First-principles data

Calculations on tetragonal CsUOCl₄ (P4/m) with DFT (r2SCAN) yield a cell volume V of 227.3 Å³, a number of formula units Z of 1 and a volume per atom of 32.47 Å³.

Calculations on cubic La₆Mg₄Pd₁₃ (Im3̄m) with DFT (r2SCAN) yield a cell volume V (Z = 2) of 954.0 Å³.

Calculations on monoclinic ZrNbNi₂ (Pm) with PET-OMAD-S (machine-learned potential) yield a cell volume V (4 atoms) of 60.44 Å³.

With DFT (r2SCAN), we obtain for K2NaSi3B2O10Cl (P1) a cell volume V of 257.4 Å³ and a number of atoms in the cell of 19.

Calculations on orthorhombic AuIn₄ (Ccce) with DFT-LDA yield a cell volume V (20 atoms) of 472.0 Å³.

Calculations on tetragonal CaLaCuO₄ (I4mm) with DFT (r2SCAN) yield a cell volume V of 174.9 Å³, a number of formula units Z of 2 and a volume per atom of 12.49 Å³.

Calculations on rhombohedral CaSnF₆ (R3̄) with r²SCAN+U yield a cell volume V (hexagonal axes) of 410.2 Å³ and a number of formula units Z of 3.

With DFT (r2SCAN), we obtain for Pd5CuAs (P4/mmm) a cell volume V (Z = 1) of 106.4 Å³ and a volume per atom of 15.20 Å³.

With PET-MAD-S 1.6 (machine-learned potential), we obtain for YScRhPd (Imm2) a cell volume V of 151.9 Å³, a number of formula units Z of 2 and a volume per atom of 18.98 Å³.

With r²SCAN+U, we obtain for rhombohedral nickel stannate (R3̄) a cell volume V (hexagonal axes) of 334.8 Å³ and a number of formula units Z of 6.

Calculations on rhombohedral lithium thioindate (R3̄m) with TM yield a cell volume V (hexagonal axes, Z = 3) of 219.1 Å³.

With PET-OMat-S+D3(BJ) (machine-learned potential), we obtain for InGa3Al6As6Sb4 (C2) a cell volume V of 1034 Å³ and a number of formula units Z of 2.

Calculations on orthorhombic ordered BaGe₁.₅Sn₀.₅ (Pmm2) with DFT (PBEsol) yield a cell volume V of 174.6 Å³, a number of atoms in the cell of 6 and a volume per atom of 29.10 Å³.

Calculations on monoclinic Mo₂S₂SeTe (Pm) with SevenNet-0+D3(BJ) (machine-learned potential) yield a cell volume V of 240.2 Å³ and a number of formula units Z of 2.

With SevenNet-l3i5 (machine-learned potential), we obtain for rutile (titanium dioxide) a cell volume V (Z = 2) of 64.21 Å³.

With r²SCAN+U+rVV10, we obtain for Cu4WO5 (P4/nmm) a cell volume V (20 atoms) of 284.6 Å³.